We ran r2SCAN+rVV10 on amorphous Ge34Sb13Se30Te23 (remark: a learned potential made the glass) and found that its Born effective charge averaged over Ge atoms is 2.01 e, its Born effective charge averaged over Sb atoms is 2.38 e, its Born effective charge averaged over Se atoms is -2.07 e and its Born effective charge averaged over Te atoms is -1.64 e. When amorphous Se0.72Ge0.15In0.13 is calculated with r2SCAN+rVV10 (remark: a learned potential made the glass), the Born effective charge averaged over Ge atoms is 2.48 e, the Born effective charge averaged over In atoms is 2.84 e and the Born effective charge averaged over Se atoms is -1.03 e. We ran r2SCAN+rVV10 on amorphous HfSiZrOx (Hf:Si:Zr = 67:27:6) (remark: a learned potential made the glass) and found that its Born effective charge averaged over Hf atoms is 4.78 e, its Born effective charge averaged over O atoms is -2.23 e, its Born effective charge averaged over Si atoms is 3.51 e and its Born effective charge averaged over Zr atoms is 4.84 e. We ran r2SCAN+rVV10 on amorphous B0.55Si0.45Ox (remark: a learned potential made the glass; the cells have voids) and found that its Born effective charge averaged over B atoms is 2.24 e, its Born effective charge averaged over O atoms is -1.55 e and its Born effective charge averaged over Si atoms is 3.24 e. We ran r2SCAN+rVV10 on amorphous Si0.53B0.47Ox (remark: a learned potential made the glass; the cells have voids) and found that its Born effective charge averaged over B atoms is 2.20 e, its Born effective charge averaged over O atoms is -1.55 e and its Born effective charge averaged over Si atoms is 3.21 e. We ran r2SCAN+rVV10 on amorphous Pb19Al15La15Te51 oxide (remark: a learned potential made the glass) and found that its Born effective charge averaged over Al atoms is 2.98 e, its Born effective charge averaged over La atoms is 4.31 e, its Born effective charge averaged over O atoms is -2.16 e, its Born effective charge averaged over Pb atoms is 3.09 e and its Born effective charge averaged over Te atoms is 3.73 e. We ran r2SCAN+rVV10 on amorphous Si50B22Mg18Al10 oxynitride with 20% N (remark: a learned potential made the glass) and found that its Born effective charge averaged over Al atoms is 2.75 e, its Born effective charge averaged over B atoms is 1.99 e, its Born effective charge averaged over Mg atoms is 2.06 e, its Born effective charge averaged over N atoms is -1.99 e, its Born effective charge averaged over O atoms is -1.72 e and its Born effective charge averaged over Si atoms is 3.14 e. When amorphous gallium-oxygen (40 at.% Ga and 60 at.% O) is calculated with r2SCAN+rVV10 (remark: a learned potential made the glass), the Born effective charge averaged over Ga atoms is 2.97 e and the Born effective charge averaged over O atoms is -1.98 e. When amorphous hafnium silicon oxynitride (Hf0.88Si0.12O0.8N0.8) is calculated with r2SCAN+rVV10 (remark: a learned potential made the glass), the Born effective charge averaged over Hf atoms is 4.91 e, the Born effective charge averaged over N atoms is -3.23 e, the Born effective charge averaged over O atoms is -2.67 e and the Born effective charge averaged over Si atoms is 3.43 e. We ran r2SCAN+rVV10 on amorphous BNH (atomic ratio B:N:H = 39:26:35, ρ = 2.630 g/cm³) (remark: a learned potential made the glass; the glass is under strong stress) and found that its Born effective charge averaged over B atoms is 1.29 e, its Born effective charge averaged over H atoms is 0.01 e and its Born effective charge averaged over N atoms is -1.97 e. When amorphous Nb48Hf30Ta14Ti8 oxide is calculated with r2SCAN+rVV10 (remark: a learned potential made the glass), the Born effective charge averaged over Hf atoms is 5.25 e, the Born effective charge averaged over Nb atoms is 5.89 e, the Born effective charge averaged over O atoms is -2.47 e, the Born effective charge averaged over Ta atoms is 6.39 e and the Born effective charge averaged over Ti atoms is 4.88 e. When amorphous Hf51Al34Si15 oxide is calculated with r2SCAN+rVV10 (remark: a learned potential made the glass), the Born effective charge averaged over Al atoms is 2.96 e, the Born effective charge averaged over Hf atoms is 4.77 e, the Born effective charge averaged over O atoms is -2.16 e and the Born effective charge averaged over Si atoms is 3.41 e. When amorphous Ga0.51Si0.29W0.2Ox is calculated with r2SCAN+rVV10 (remark: a learned potential made the glass), the Born effective charge averaged over Ga atoms is 2.95 e, the Born effective charge averaged over O atoms is -1.74 e, the Born effective charge averaged over Si atoms is 3.33 e and the Born effective charge averaged over W atoms is 4.54 e. We ran r2SCAN+rVV10 on amorphous indium zinc oxide (Zn/(In+Zn) = 0.39) (remark: a learned potential made the glass) and found that its Born effective charge averaged over In atoms is 3.21 e, its Born effective charge averaged over O atoms is -2.14 e and its Born effective charge averaged over Zn atoms is 2.12 e. When amorphous Se0.37Si0.34Te0.29 is calculated with r2SCAN+rVV10 (remark: a learned potential made the glass), the Born effective charge averaged over Se atoms is -1.26 e, the Born effective charge averaged over Si atoms is 2.00 e and the Born effective charge averaged over Te atoms is -0.70 e.